DFT results

Calculations on monoclinic HfO2 in P21/c with SevenNet-l3i5 (machine-learned potential) yield a conventional cell volume (Z = 4) of 140.3 Å³. With GGA-PBEsol, we obtain for Sc2AuTl in P4/mmm a conventional cell volume (Z = 1) of 82.64 Å³. Calculations on Sr4CrOsTc2O12 in P4/m with r²SCAN+U yield a conventional cell volume of 242.8 Å³ and a number of formula units Z of 1. Calculations on Ti2TaMoS8 in Imm2 with rev-vdW-DF2 yield a conventional cell volume of 451.6 Å³ and a number of atoms in the cell of 24. With SevenNet-0 (machine-learned potential), we obtain for Al2CoCu in P4/mmm a conventional cell volume (Z = 1) of 50.38 Å³. Calculations on CrTi23O48 in Cm with r2SCAN meta-GGA yield a conventional cell volume (Z = 2) of 1706 Å³. With r²SCAN+rVV10, we obtain for SmBiMoO5 in P4/mmm a conventional cell volume (Z = 2) of 261.8 Å³. With HSE06 hybrid DFT, we obtain for YRu2Ga2C in P4/mmm a conventional cell volume of 90.82 Å³, a number of atoms in the cell of 6 and a volume per atom of 15.14 Å³. With HSE06 hybrid DFT, we obtain for Zr3C2 in P-3m1 a conventional cell volume of 77.80 Å³ and a number of formula units Z of 1. With EAM (force field), we obtain for Co4CuAg in P4/mmm a conventional cell volume (6 atoms) of 74.32 Å³ and a volume per atom of 12.39 Å³. With GGA-PBEsol, we obtain for rutile TiO2 in P42/mnm a conventional cell volume (Z = 2) of 61.96 Å³. Calculations on ScOs2 in Fd-3m with r2SCAN meta-GGA yield a conventional cell volume of 397.4 Å³ and a number of atoms in the cell of 24. With HSEsol, we obtain for Ir10NiAg in I4/mmm a conventional cell volume (24 atoms) of 328.8 Å³. With r2SCAN meta-GGA, we obtain for TiNiAl2 in P4/mmm a conventional cell volume of 55.32 Å³ and a number of formula units Z of 1. Calculations on CSi5 in Imm2 with r2SCAN meta-GGA yield a conventional cell volume (Z = 2) of 195.8 Å³. Calculations on K4HgP2 in R-3m with SevenNet-l3i5 (machine-learned potential) yield a conventional cell volume (hexagonal axes, 21 atoms) of 767.6 Å³. Calculations on Nb3Mo13 in Amm2 with r2SCAN meta-GGA yield a conventional cell volume of 512.8 Å³ and a number of atoms in the cell of 32. With GGA-PBEsol, we obtain for HfTiN2 in P-6m2 a conventional cell volume of 41.52 Å³, a number of formula units Z of 1 and a volume per atom of 10.38 Å³. Calculations on ZnAl4As4Se in Pmn2_1 with r2SCAN meta-GGA yield a conventional cell volume (20 atoms) of 456.8 Å³. Calculations on RbInO2 in R-3m with r2SCAN meta-GGA yield a conventional cell volume (hexagonal axes) of 187.1 Å³ and a number of atoms in the cell of 12. With r2SCAN meta-GGA, we obtain for La3CoCu2 in Pnma a conventional cell volume of 585.1 Å³, a number of formula units Z of 4 and a volume per atom of 24.38 Å³. Calculations on AgScSe2 in R-3m with GGA-PBEsol yield a conventional cell volume (hexagonal axes, 12 atoms) of 252.6 Å³ and a volume per atom of 21.05 Å³. Calculations on Al3Ag in Pm-3m with GGA-PBE yield a conventional cell volume (4 atoms) of 67.79 Å³. Calculations on Ti3ZnC in Pm-3m with GGA-PBEsol yield a conventional cell volume of 69.97 Å³ and a number of atoms in the cell of 5. Calculations on Cr5Rh6Pd in Immm with r2SCAN meta-GGA yield a conventional cell volume (24 atoms) of 328.8 Å³. With r2SCAN meta-GGA, we obtain for body-centered cubic lanthanum a conventional cell volume (2 atoms) of 76.56 Å³. Calculations on PdCoB2 in I-4m2 with PET-OMat-S (machine-learned potential) yield a conventional cell volume of 147.6 Å³ and a number of atoms in the cell of 16. With revTPSS, we obtain for TiTaN2 in R-3m a conventional cell volume (hexagonal axes, Z = 3) of 120.5 Å³. With r2SCAN meta-GGA, we obtain for Rh (rhodium metal) in Pm-3m a conventional cell volume of 15.85 Å³, a number of atoms in the cell of 1 and a volume per atom of 15.85 Å³. Calculations on Sr2SeSO2 in R3m with AM05 yield a conventional cell volume (hexagonal axes, 18 atoms) of 392.2 Å³ and a volume per atom of 21.79 Å³. Calculations on KCaAsO4 in Cmcm with r2SCAN meta-GGA yield a conventional cell volume of 419.4 Å³, a number of atoms in the cell of 28 and a volume per atom of 14.98 Å³. Calculations on TaCuAl2 in Fmmm with PET-OMat-S (machine-learned potential) yield a conventional cell volume of 247.6 Å³ and a number of atoms in the cell of 16.